First-principles data

r²SCAN predicts that AlSbSe3(010) (#36) (remark: on (010), nearest to Sb and Se) has an energy of H2's fragments side by side in r2SCAN of 0.86 eV.